Task: estimate the r2SCAN meta-GGA result for AsCuSc2 (No. 11).
Answer: K_0 99 GPa

Q: What does r2SCAN meta-GGA give for Ag14AuZn (No. 38)?
A: The avg. Bader charge (Ag) is 0.00 e, the avg. Bader charge (Au) is -0.44 e and the avg. Bader charge (Zn) is 0.38 e.

Q: What does HISS+SOC give for the (110) C2Ge3 surface (No. 44) (8.1 Å thin film) (remark: doubtful: this k-mesh is coarse for a metal)?
A: The surface ionization potential is 5.02 eV.

Task: estimate the r2SCAN meta-GGA result for CaIn15Mg4 (No. 123).
Answer: plasma frequency 6.87 eV, rms Fermi velocity ⟨v_F²⟩^(1/2) 10.7 ×10⁵ m/s, λ × ρ_0 11.8 ×10⁻¹⁶ Ω m², minimum plasma frequency 6.19 eV, maximum plasma frequency 7.19 eV and ρλ along the most favorable axis 10.8 ×10⁻¹⁶ Ω m²

Q: What does r2SCAN meta-GGA give for HfTa3Fe5Sb4 (R3m)?
A: The volume is 16.7 Å3/atom.

Task: estimate the r2SCAN meta-GGA result for AmBa2O6Pb (No. 2).
Answer: avg. Bader charge (Ba) 1.59 e, avg. Bader charge (Pb) 2.08 e, avg. Bader charge (Am) 2.29 e and avg. Bader charge (O) -1.26 e

Task: estimate the r²SCAN+rVV10 with HSE06 band edges result for monolayer α-In2Se3 (octahedral In down) on Al(100) (remark: the sheet didn't stay whole; this method failed a lab check: a barrier's change between two contacts, against spectra).
Answer: n-type SBH 0.271 eV and p-type SBH 1.27 eV

Q: What does HSE06 hybrid DFT give for a calcium vacancy in Ca4Nb2O9 (No. 14) (reduced coordinates (0.41, 0.05, 0.16), position 4e) (remark: further charges may be stable; By its imaginary polar vibration the perfect crystal would distort at 0 K, and these numbers are for the undistorted form)?
A: The charge-state transition level (4+/2+) referenced to the VBM is 0.67 eV, the charge-state transition level (4+/2+) under the CBM is 3.93 eV, the charge-state transition level (2+/2-) referenced to the VBM is 1.55 eV and the charge-state transition level (2+/2-) under the CBM is 3.05 eV.

Task: estimate the r²SCAN with HSE06 band edges result for a zinc antisite on the dysprosium site in Dy2S4Zn (No. 62) (Wyckoff position 4a at (0, 0, 0), chemical potentials most favourable to the defect).
Answer: formation energy (charge +3, Fermi level at VBM) 0.23 eV, formation energy (charge +2, Fermi level at VBM) 0.91 eV, formation energy (charge +1, Fermi level at VBM) 1.56 eV, formation energy (charge 0, Fermi level at VBM) 1.89 eV and formation energy (charge -1, Fermi level at VBM) 2.57 eV

Q: What does r2SCAN meta-GGA give for PtRu2Sc4Sn (No. 166)?
A: The shear modulus is 49.6 GPa, the Young's modulus (Y) is 132 GPa, the Poisson's ratio is 0.34, the mass density is 8.06 g/cm^3, the K is 134 GPa and the universal anisotropy index (5G_V/G_R + K_V/K_R − 6) is 0.41.

Task: estimate the r2SCAN meta-GGA result for Ca4Mg3H14 (P-62m).
Answer: mean Ca Bader volume 13.3 Å³, mean Mg Bader volume 5.6 Å³ and mean H Bader volume 11.3 Å³

Q: What does r²SCAN with spin–orbit coupling give for electrons in CdC7H2O6·3H2O (P1) (remark: The electrons are so heavy that they may hop rather than move in bands, which the calculation assumes)?
A: The Seebeck coefficient at 900 K and a carrier concentration of 1e+18 cm⁻³ is -786 μV/K, the Seebeck coefficient at 900 K and a carrier concentration of 1e+19 cm⁻³ is -588 μV/K, the Seebeck coefficient at 900 K and a carrier concentration of 1e+20 cm⁻³ is -389 μV/K and the Seebeck coefficient at 900 K and a carrier concentration of 1e+21 cm⁻³ is -184 μV/K.

Q: What does r2SCAN meta-GGA give for Ta3AlC2 (P63/mmc)?
A: The lattice vibrational free energy at 50 K is 63 meV per atom, the lattice vibrational free energy at 100 K is 61 meV per atom, the lattice vibrational free energy at 200 K is 50 meV per atom, the lattice vibrational free energy at 298 K is 31 meV per atom, the lattice vibrational free energy at 600 K is -64 meV per atom and the lattice vibrational free energy at 1000 K is -244 meV per atom.

Task: estimate the r²SCAN+rVV10 result for Pnma NiSi(001) on P63/mmc NiAs(10-11).
Answer: ideal work of separation (W_sep) 2.80 J/m2 and minimum atom–atom distance between film and substrate 2.23 Å

Task: estimate the r2SCAN meta-GGA result for CSe5Ti4 (No. 12).
Answer: occupation n_3d per Ti atom 2.8, mean energy of the filled titanium 3d states measured from the Fermi level -2.67 eV, occupation n_2p per C atom 3.5, mean energy of the filled carbon 2p states measured from the Fermi level -3.41 eV, occupation n_4p per Se atom 4.5 and mean energy of the filled selenium 4p states measured from the Fermi level -3.05 eV

Q: What does r2SCAN meta-GGA give for amorphous FeTaB alloy (atomic ratio Fe:Ta:B = 82:6:12) (remark: a learned potential made the glass)?
A: The harmonic specific heat at 100 K is 0.211 J g⁻¹ K⁻¹, the harmonic specific heat at 150 K is 0.291 J g⁻¹ K⁻¹, the harmonic specific heat at 200 K is 0.336 J g⁻¹ K⁻¹, the harmonic specific heat at 250 K is 0.363 J g⁻¹ K⁻¹, the harmonic specific heat at room temperature is 0.381 J g⁻¹ K⁻¹ and the harmonic specific heat at 400 K is 0.400 J g⁻¹ K⁻¹.

Task: estimate the r2SCAN meta-GGA result for ThO2 (Fm-3m).
Answer: VB1–VB2 splitting 0.79 eV

Task: estimate the r2SCAN meta-GGA result for LaGaOSe2 (Pca21).
Answer: mean LO phonon frequency ω_LO 35 meV

Task: estimate the r2SCAN meta-GGA result for ClMoO4Tb (No. 12) (remark: 4f levels left out).
Answer: calculated minimum direct energy gap 3.33 eV

Task: estimate the r²SCAN+rVV10 shifted to the HSE06 gap result for BaS4SnZn (No. 43).
Answer: direct absorption edge (α = 1 μm⁻¹) 3.47 eV, calculated optical absorption onset relative to E_g 0.05 eV, direct absorption edge (α = 10 μm⁻¹) 3.81 eV, direct contribution to the absorption coefficient at 589 nm 0.00 per μm and η_max of an ideal 0.5 μm thick solar cell (direct transitions only) 1.4 %

Q: What does PBEsol+DMFT give for Co2AgAl (P3m1) (+2% uniaxial strain along [1-100], other dimensions held)?
A: The largest long-lived d-shell local moment in the paramagnetic state is 1.330 μB, the largest equal-time local magnetic moment of any d shell is 1.794 μB and the mass enhancement m*/m is 3.142.

Q: What does r²SCAN+U give for Cu2F6Ga (No. 58)?
A: The occupation n_2p per F atom is 5.6 and the occupied F 2p band centre relative to the VBM is -5.94 eV.

Q: What does r2SCAN meta-GGA give for Al2InSc (No. 123)?
A: The C_abs/V of a small sphere in water (400–700 nm) is 10 μm²/μm³ and the C_abs/V of a small sphere in water (700–1350 nm) is 4.4 μm²/μm³.

Q: What does r2SCAN meta-GGA give for O12PoTl6 (No. 148)?
A: The L* (CIELAB colour) is 54, the redness (a*) is -1, the CIELAB b* is 2 and the C* is 2.

Task: estimate the r²SCAN+rVV10 result for SnO (Cmce).
Answer: main component V_zz of the EFG tensor at Sn -29.2 ×10²¹ V/m², η of the EFG at Sn 0.15, main component V_zz of the EFG tensor at O 2.23 ×10²¹ V/m², η of the EFG at O 0.02, O quadrupolar coupling constant C_Q (absolute value) 1.38 MHz and highest O NQR frequency 0.414 MHz

Q: What does r2SCAN meta-GGA give for MnPd2 (Pnma)?
A: The Fermi-level DOS projected onto Mn 3d orbitals (per eV per Mn atom) is 0.080 and the Fermi-level DOS projected onto Pd 4d orbitals (per eV per Pd atom) is 0.14.

Task: estimate the r2SCAN meta-GGA result for N36Ti35 (No. 156).
Answer: shear modulus 195 GPa and Young's modulus (Y) 479 GPa

Task: estimate the PET-MAD-S 1.6 (machine-learned potential) result for BiO6PbSbSr (No. 216).
Answer: volume 15.2 Å3/atom

Q: What does DFT-LDA give for β-indium monoselenide (No. 194) (-2% [0001] uniaxial strain)?
A: The volume is 28.1 Å3/atom.

Task: estimate the r²SCAN with HSE06 band edges result for a magnesium substitutional on indium in double perovskite InO6Sr2Ta.
Answer: full width at half maximum of the emission band at room temperature for electron capture at charge 0 0.68 eV

Q: What does r²SCAN+rVV10 give for a neutral beryllium vacancy in Be2CuGaTe4 (No. 121) (Be-rich chemical potentials)?
A: The formation energy before relaxation is 1.65 eV and the net magnetic moment change Δμ is 0.0 μB.

Task: estimate the SOGGA11 result for ordered ZrPdCuGa0.5Al0.25In0.25 (No. 121).
Answer: mean density of states in a window of roughly ±0.4 eV centred on E_F 0.434 states/eV per atom